Ag₃Cr₃TiS₈ (space group Cm); DFT (r2SCAN); average atomic basin volume of silver from Bader analysis: 21.8 Å^3; average atomic basin volume of chromium from Bader analysis: 9.5 Å^3; average atomic basin volume of titanium from Bader analysis: 8.8 Å^3; average atomic basin volume of sulfur from Bader analysis: 23.0 Å^3
Ba₂BiZnO₆ (space group Fm-3m); DFT (r2SCAN); average atomic basin volume of barium from Bader analysis: 22.1 Å^3; average atomic basin volume of bismuth from Bader analysis: 12.0 Å^3; average atomic basin volume of zinc from Bader analysis: 8.1 Å^3; average atomic basin volume of oxygen from Bader analysis: 13.2 Å^3